According to r2SCAN+rVV10, K₂HgGeSe₄ (I-42m, no. 121) has a hole effective mass in the ab plane of 1.4 m₀ and a hole mass parallel to the c-axis of 1.2 m₀.

At the r2SCAN+rVV10 level, C₉H₇I₂Mo (P-1, no. 2) shows an effective hole mass along a direction 9° from the a axis of 2.7 m₀ and an effective hole mass along a direction tilted 17° from the normal to the a–b plane of 6.8 m₀.